Calculated properties

| Formula | Space group | Case | Functional | Remark | Result |
|---|---|---|---|---|---|
| AlSiO3 | P-31m | N atom occupying an O lattice site, under the most favorable growth conditions for the defect | r2SCAN with HSE06 band edges | further charges may be stable | formation energy (E_F = E_g/2) 1.61 eV |
| Si–Al–O–N glass (27 at.% Si, 10 at.% Al, 51 at.% O and 12 at.% N) | - | - | r2SCAN meta-GGA | a learned potential made the glass | calculated band gap (tail states included) 3.918 eV |
| MgLaAgSi2 | I-4m2 | - | PBEsol+D3 | doubtful: it includes the strain energy of another functional's geometry | enthalpy of formation -0.57 eV per atom |
| 9R-barium ruthenate | R-3m | - | revPBE | - | calculated bandgap energy 0.00 eV |
| interstitial Cu at the SiO2/4H-SiC(0001) interface | - | areal density 1.74 × 10¹⁴ cm⁻² | r2SCAN meta-GGA | energies inside the oxide are probably several eV too high; an idealized interface; this method failed its lab check | interstitial impurity energy in bulk 4H-SiC relative to the main interface site 3.21 eV; ΔE (interface interstitial minus main interface site) 0.00 eV; interstitial energy in the SiO2 interior with respect to the main interface site 0.44 eV |
| InAl3N4 | Cm | - | r2SCAN meta-GGA | - | temperature coefficient of the band gap at 300 K -0.44 meV/K; zero-point renormalization of the band gap -324 meV; total bandgap shift (zero-point + thermal) at 300 K -395 meV; E_g(300 K) − E_g(0 K) -71 meV; directionally averaged high-frequency permittivity 4.80 |
| distorted perovskite strontium hafnium sulfide | - | - | r2SCAN meta-GGA | - | bulk-to-shear modulus ratio 1.67; longitudinal speed of sound 4.47 km/s; transverse acoustic velocity 2.58 km/s; v_m 2.86 km/s; Debye temperature (Θ_D) 300 K; κ_L,min 0.67 W/mK |
| TiPdCuSn | F-43m | - | r2SCAN meta-GGA | - | imaginary part of the dielectric constant due to interband transitions at 0.5 eV 4.5; imaginary part of the dielectric constant due to interband transitions at 0.75 eV 23; imaginary part of the dielectric constant due to interband transitions at 1 eV 20; imaginary part of the dielectric constant due to interband transitions at 1.25 eV 18; imaginary part of the dielectric constant due to interband transitions at 1.5 eV 21; imaginary part of the dielectric constant due to interband transitions at 2 eV 14 |
| Na2Hf2O5 | C2/m | -0.75% strain applied along the [100] axis | DFT (PBEsol) | - | lowest zone-center optical phonon frequency (negative if imaginary) 33.07 cm^-1; average high-frequency dielectric constant 3.094; orientationally averaged refractive index in the long-wavelength limit 1.759 |
| Hf6ScGaN | F-43m | - | r2SCAN meta-GGA | - | density of states within about 0.2 eV of the Fermi energy 1.068 states/eV per atom |
| dibasic lead sulfate | P21/m | - | r2SCAN+rVV10 | - | hole effective mass along the a axis 1.6 m0; m_h* along b 2.7 m0 |
| Mg8V5O16 | C2/m | - | r2SCAN+U | - | G 108 GPa; tensile modulus 263 GPa |